{"formula": "monoclinic Al2CdBa2O6", "sg": "#12", "xc": "r2SCAN", "mean distance d_avg of the 3 nearest atoms from the Al site [Å]": 1.696}